Computed values

Within r2SCAN+U, Cu₂NiF₅ (Cmcm) is found to have an energy above hull of 130 meV/atom, a states at Fermi level of 0.32 per eV per atom, an unenhanced Sommerfeld coefficient of 6.16 mJ/(mol K²) and a density of 4.55 g/cm³.
Within r2SCAN+rVV10, CaSnBi (Cmcm) is found to have an energy above hull of 72 meV/atom, a cohesive energy of 3.30 eV/atom, a states at Fermi level of 0.50 per eV per atom, an unenhanced Sommerfeld coefficient of 3.51 mJ/(mol K²), a density of 7.09 g/cm³ and a formation energy with spin-orbit coupling of -0.552 eV/atom.
VGa (Cmmm) was studied in PBEsol+DMFT, where its electronic heat capacity coefficient γ equals 4.698 mJ/(mol K²).
Within harmonic phonons (r2SCAN+rVV10, with PBEsol+U's Born charges), ZnMnGa4S8 (P-4) is found to have a ratio of the lowest phonon gap's upper edge to its lower (1 if there is no gap) by r2SCAN of 1.23, a zero-point energy by r2SCAN of 42.4 meV per atom, a vibrational entropy at 298 K by r2SCAN of 393 J/(mol K) and a harmonic heat capacity at 298 K by r2SCAN of 309 J/(mol K).
Within PBEsol+DMFT, TaRh₂ (Cmcm) is found to have an electronic heat capacity coefficient γ of 5.358 mJ/(mol K²).
SrCuP (P6₃/mmc) was studied in DFT-r2SCAN, where its energy above hull equals 0.0 meV/atom, its cohesive energy equals 3.98 eV/atom, its states at Fermi level equals 0.05 per eV per atom, its unenhanced Sommerfeld coefficient equals 0.33 mJ/(mol K²) and its density equals 4.87 g/cm³.
V₇Rh₆ (R3̄m) was studied in PBEsol+DMFT, where its electronic heat capacity coefficient γ equals 64.13 mJ/(mol K²).
Within r2SCAN+rVV10, K₂CeSnTe₄ (P2/m) is found to have an energy above hull of 50 meV/atom, a cohesive energy of 3.59 eV/atom, a states at Fermi level of 1.12 per eV per atom, an unenhanced Sommerfeld coefficient of 21.12 mJ/(mol K²), a density of 4.85 g/cm³ and a formation energy with spin-orbit coupling of -1.125 eV/atom.
TiIr₂Ga (I4/mmm) was studied in PBEsol+DMFT, where its electronic heat capacity coefficient γ equals 2.336 mJ/(mol K²).
Li3ErSb2 (P-3m1) was studied in DFT-r2SCAN (remark: 4f levels left out), where its energy above hull equals 0.0 meV/atom, its states at Fermi level equals 0.01 per eV per atom, its unenhanced Sommerfeld coefficient equals 0.12 mJ/(mol K²), its density equals 5.70 g/cm³ and its formation energy with spin-orbit coupling equals -0.950 eV/atom.
Within PBEsol+DMFT, HfTa₂Co₄Ge₂Si₂ (Immm) is found to have an electronic heat capacity coefficient γ of 12.35 mJ/(mol K²).
Within DFT-r2SCAN, Ni8GaGe2 (Immm) is found to have an energy above hull of 46 meV/atom, a cohesive energy of 4.57 eV/atom, a states at Fermi level of 0.51 per eV per atom, an unenhanced Sommerfeld coefficient of 13.1 mJ/(mol K²) and a density of 8.93 g/cm³.
Within DFT-r2SCAN, Y₂Ti₂O₇ (C2/m) is found to have an isochoric heat capacity (50 K) of 33 J/(mol K), an isochoric heat capacity (100 K) of 88 J/(mol K), an isochoric heat capacity (200 K) of 166 J/(mol K), an isochoric heat capacity (298 K) of 208 J/(mol K), an isochoric heat capacity (600 K) of 253 J/(mol K) and an isochoric heat capacity (1000 K) of 266 J/(mol K).
Within DFT-r2SCAN, Hf₃ZrSi₂ (Fmm2) is found to have an energy above hull of 3 meV/atom, a cohesive energy of 6.48 eV/atom, a states at Fermi level of 0.40 per eV per atom, an unenhanced Sommerfeld coefficient of 5.70 mJ/(mol K²), a density of 10.08 g/cm³ and a formation energy with spin-orbit coupling of -0.797 eV/atom.
Within harmonic phonons (r2SCAN, with PBEsol+U's Born charges), Ag2F5 (P-1) is found to have a ratio of the lowest phonon gap's upper edge to its lower (1 if there is no gap) by r2SCAN of 1.1, a zero-point energy by r2SCAN of 45.3 meV per atom, a vibrational entropy at 298 K by r2SCAN of 203.7 J/(mol K) and a harmonic heat capacity at 298 K by r2SCAN of 151.2 J/(mol K).
Within r2SCAN+rVV10, amorphous Sb₃₉Ge₂₈Se₃₃ (remark: a learned potential made the glass) is found to have a vibrational entropy at 300 K of 5.16 k_B per atom and a zero-point energy of 23.5 meV/atom.
Within PBEsol+DMFT, FeRhSe₂ (P4̄m2) is found to have an electronic heat capacity coefficient γ of 5.516 mJ/(mol K²).
Sr2CaRuO6 (I4/m) was studied in DFT-r2SCAN, where its energy above hull equals 7 meV/atom, its cohesive energy equals 5.30 eV/atom, its states at Fermi level equals 0.33 per eV per atom, its unenhanced Sommerfeld coefficient equals 7.7 mJ/(mol K²) and its density equals 5.06 g/cm³.
Within DFT-r2SCAN, Ba₂RhPt₃As₄ (P4̄m2) is found to have an energy above hull of 88 meV/atom, a cohesive energy of 4.64 eV/atom, a states at Fermi level of 0.56 per eV per atom, an unenhanced Sommerfeld coefficient of 13.2 mJ/(mol K²), a density of 10.03 g/cm³ and a formation energy with spin-orbit coupling of -0.825 eV/atom.
Within DFT-PBEsol, InGa₂Al₂As₅ (I4̄m2) is found to have a lowest optical phonon at the zone centre (negative if imaginary) of 49.13 cm⁻¹, a mean linear thermal expansion coefficient at 300 K of 4.287 10⁻⁶/K, a mean Grüneisen parameter at 300 K of 0.542, a heat capacity at constant pressure at 300 K of 229.6 J/(mol K) and an entropy at 298.15 K of 329.5 J/(mol K).
Within DFT-r2SCAN, rutile RuO₂ is found to have a specific heat at 300 K of 0.419 J/(g K) and an electrons part of heat capacity of 0.9 J/(mol K).
Within PBEsol+DMFT, Ni2AuSi (P4/mmm) is found to have an electronic heat capacity coefficient γ of 8.068 mJ/(mol K²).
Within DFT-r2SCAN, Sr2AuSn3 (Cm) is found to have an energy above hull of 86 meV/atom, a cohesive energy of 3.42 eV/atom, a states at Fermi level of 0.51 per eV per atom, an unenhanced Sommerfeld coefficient of 7.26 mJ/(mol K²), a density of 7.08 g/cm³ and a formation energy with spin-orbit coupling of -0.628 eV/atom.
Within DFT-r2SCAN, AgMgIrF6 (P-31c) is found to have a vibrational entropy (50 K) of 29.7 J/(mol K), a vibrational entropy (100 K) of 77.4 J/(mol K), a vibrational entropy (200 K) of 165.6 J/(mol K), a vibrational entropy (298 K) of 234.9 J/(mol K), a vibrational entropy (600 K) of 377.1 J/(mol K) and a vibrational entropy (1000 K) of 487.8 J/(mol K).